DFT results

[r²SCAN] trigonal AgAuF₆Pt (space group P-31c): volume = 14.7 Å³/atom
[r²SCAN] orthorhombic AgCu₃ (space group Pmma): shear modulus μ = 43.7 GPa, E-modulus = 119 GPa, ν = 0.36, density ρ = 9.58 g/cm^3, bulk modulus B = 142 GPa, A^U = 1.6
[r²SCAN+rVV10] orthorhombic As₂Cu₂Ge₃Te₂ (space group Imm2): density ρ = 5.80 g/cm^3, E_hull (compound itself excluded from the hull) = 15 meV per atom, cohesive energy = 3.57 eV atom⁻¹, density of states at the Fermi level = 0.12 per eV per atom
[GGA-PBEsol] tetragonal ordered Zr₀.₂₅Ti₀.₇₅Zn (space group P4mm) (remark: doubtful): dimensionless electron–phonon coupling λel-ph = 0.586
[r²SCAN+rVV10] orthorhombic Rb₂Te₃ (space group Pnma): K/G = 1.95, longitudinal sound velocity vL = 2.40 km/s, transverse sound velocity = 1.33 km/s, average sound velocity = 1.48 km/s, Debye temp. = 129 K, minimum lattice thermal conductivity κ_min = 0.24 W/m·K
[r²SCAN] monoclinic OS₂Sm₂ (space group P2₁/c): C11 = 144 GPa, C12 = 69.7 GPa, C13 = 52.7 GPa, C22 = 151 GPa, C23 = 76.1 GPa, C33 = 154 GPa
[HSE06 with spin–orbit coupling] tetragonal AgGaHg₂S₄ (space group I-42m): intrinsic Seebeck coefficient at 900 K = -509 uV/K
[r²SCAN] ScMg4 (space group R-3m) (remark: elastically unstable): C11 = 69.3 GPa, C12 = 36.4 GPa, C13 = 15.2 GPa, C33 = 97.5 GPa, C44 = 10.0 GPa, C14 = -13.4 GPa
[r²SCAN+U] rhombohedral Ba₂LuO₆W (space group R-3m): mean net atomic charge of Ba from Bader analysis = 1.58 e, mean net atomic charge of Lu from Bader analysis = 2.17 e, mean net atomic charge of W from Bader analysis = 2.86 e, mean net atomic charge of O from Bader analysis = -1.37 e
[r²SCAN] Y3RuN (space group Cmcm): Y–N nearest-neighbor distance = 2.40 angstrom, Y–Ru nearest-neighbor distance = 2.81 angstrom
[r²SCAN+rVV10] tetragonal AgHoTe₂ (space group P-42₁m) (remark: 4f levels left out): calculated min. direct gap = 1.09 eV, calculated electronic band gap Eg with SOC included = 0.98 eV, calculated smallest same-k valence-to-conduction gap with SOC = 1.02 eV
[r²SCAN shifted to the HSE06 gap] orthorhombic S₃SnSr (space group Pnma): calculated onset–gap separation (E_onset − E_gap) = 0.38 eV, direct absorption onset at α = 10 μm⁻¹ = 2.86 eV, α_dir(589 nm) = 2.6 per μm, theoretical maximum power conversion efficiency of a 0.5 μm thick solar cell from direct absorption = 17.7 %